First-principles data

Formula, Space group, Theory, Result
Fe2Co3Ni2, No. 12, r2SCAN, unit cell volume 154.3 Å³; number of atoms in the cell 14; volume per atom 11.02 Å³
Ti4NbRu5, P4/mmm, r2SCAN, unit cell volume (10 atoms) 146.7 Å³
Ba2V3O9, No. 4, PBEsol, unit cell volume (Z = 2) 410.0 Å³
Sb2SeTe2, No. 12, SevenNet-l3i5+D3(BJ) (machine-learned potential), unit cell volume 890.7 Å³; number of formula units Z 6
La3Sc, No. 139, r2SCAN, unit cell volume (8 atoms) 267.9 Å³
Ti4Ta4SeS3, I4mm, r²SCAN+D3(BJ)-ATM, unit cell volume (24 atoms) 412.5 Å³
ZnTe, No. 186, bond-order (force field), unit cell volume 328.8 Å³; number of atoms in the cell 12
BiBa2NbO6, No. 123, PBEsol, unit cell volume 155.7 Å³; number of atoms in the cell 10